Simulation summary

When Ca2Pt4AlSn3 [No. 115] is calculated with r2SCAN, the Sn 5p electron count per atom (filled states) is 3.0 and the occupied Sn 5p band center relative to the Fermi level is -3.55 eV. When CoMn2O6 [No. 12] is calculated with r2SCAN+U+rVV10, the specific heat capacity at constant volume cV (T = 298 K) is 0.574 J/(g K). When the (001) surface of Sc2TiO5 [Cmcm] (10.0 Å film) is calculated with PBEsol, the surface electron affinity (EA) is 3.95 eV. We ran r2SCAN on Hf3Mn8Al [No. 8] and found that its net spin magnetisation including spin-orbit coupling is 0.14 μB per formula unit. When antisite N on the As sublattice (N_As) in Ca3AsN [No. 62] is calculated with r2SCAN with HSE06 band edges, the acceptor ionization energy (-1/0) is 1.63 eV and the (-1/0) charge transition level below the CBM is 0.07 eV. When a Ru(0001)/rhombohedral perovskite-type LaAlO3(10−10) stack is calculated with r2SCAN+rVV10 (remark: this method failed a lab check: a work of adhesion's change between two substrates), the work of interfacial separation per unit area is 1.15 J m-2, the work of adhesion Wad (at most 2γ_metal) is 1.15 J m-2 and the equilibrium wetting angle θeq is 130 °. When Cd3PbTe4 [Pmm2] is calculated with PBEsol, the lowest q = 0 optical phonon frequency ν_opt (minus sign if imaginary) is 14.01 1/cm, the relative permittivity εr (electronic contribution, averaged over directions) is 8.920 and the n∞ (orientational average) is 2.987. When conduction-band electrons in MgIn2Te2Se2 [No. 5] is calculated with HSE06 + SOC, the thermopower S with 1e+18 carriers/cm³ at 300 K is -278 μV K⁻¹, the thermopower S with 1e+19 carriers/cm³ at 300 K is -111 μV K⁻¹ and the thermopower S with 1e+20 carriers/cm³ at 300 K is -39 μV K⁻¹.